{"compound": "CuS2Cl6", "space_group": "P-1", "method": "r²SCAN+rVV10", "distance to the next valence band of its spin [eV]": 0.47}